Crystal	Symmetry	Theory	DOS at EF [per eV per atom]
HfCo8Zn3	P3m1, trigonal	r²SCAN	0.83
CaTa3S6	P63/mcm, hexagonal	r²SCAN	0.34
Mo3Se2S2	P1, triclinic	r²SCAN	0.46
KNaMnSe3	P-1, triclinic	r2SCAN+rVV10	0.22
Si2Te	Cmcm, orthorhombic	r2SCAN+rVV10	0.075
Ti4Fe3Pt	P4/mmm, tetragonal	r²SCAN	0.55
La2PdPt3Ga2	P3m1, trigonal	r²SCAN	0.44
NdCo2B2	P21/c	r²SCAN	0.44
Sc4Cu3In	R-3m	r²SCAN	0.72
VMnRh2	P4/mmm, tetragonal	r²SCAN	1.09
Mg2Rh3In2	R-3m	r²SCAN	0.39
Pd12Au6Al	R-3, rhombohedral	r²SCAN	0.74
Cu2PtGa	F-43m, cubic	r²SCAN	0.31
CrNi14Ga	P4/mmm, tetragonal	r²SCAN	0.94
PdCuAg2	Pmma, orthorhombic	r²SCAN	0.26
ScTiCuZn	F-43m, cubic	r²SCAN	0.55
hcp Ru	P63/mmc	r²SCAN	0.77
BaIr2Si2	I4/mmm, tetragonal	r²SCAN	0.20
Ca2Pd3GeSi4	P-4m2	r²SCAN	0.30
LaPtAl3	Pnma, orthorhombic	r²SCAN	0.36
Ba2IrAgZn6	Fm-3m, cubic	r²SCAN	0.34
VNi12Al3	P4/mmm, tetragonal	r²SCAN	0.52
Ca2CoSn2	C2/m	r²SCAN	0.45
Mn3Cu4Ge2	P-62m, hexagonal	r²SCAN	0.24